First-principles data

Formula, Symmetry, Functional, Result
orthorhombic S₃Sm₂, "Pnma, No. 62", LDA, unit-cell volume 420.3 Å³; number of atoms in the cell 20
orthorhombic Co₂Mo₄NiPt, "Pmm2, No. 25", PBEsol, unit-cell volume 211.2 Å³; number of atoms in the cell 16; volume per atom 13.20 Å³